formula, space group, method, remark, result
sigma-phase AlTa2, -, "PET-MAD (a learned potential that was trained on r2SCAN), at its own relaxed structure and not DFT's", -, volume of the unit cell 508.5 Å³; number of formula units Z 10; volume per atom 16.95 Å³
CoHf3TaZr, Imm2, DFT-r2SCAN, doubtful, volume of the unit cell 474.1 Å³; number of atoms in the cell 24; volume per atom 19.75 Å³